Calculated properties

We ran HSE06 + SOC on holes in cubic NaClO₃ (remark: The holes are so heavy that they may hop rather than move in bands, which the calculation assumes) and found that its largest ratio of power factor to scattering time at 300 K is 14 ×10¹⁰ W/(m K² s), its largest ratio of power factor to scattering time at 600 K is 12 ×10¹⁰ W/(m K² s) and its largest ratio of power factor to scattering time at 900 K is 11 ×10¹⁰ W/(m K² s).
We ran r2SCAN meta-GGA on ordered BaMg₀.₅Zn₁.₅Pt₂ (P4̄m2, #115) and found that its imaginary part of the dielectric constant due to interband transitions at 3 eV is 12 and its imaginary part of the dielectric constant due to interband transitions at 5 eV is 4.5.